Computed values

Compound; Theory; Work of separation [J/m²]; Shortest distance across [Å]; Interface dipole [eV]
Fm-3m PbS(111) on C2221 Y3TaO7(110); r2SCAN+rVV10; 0.75; 2.20; -0.79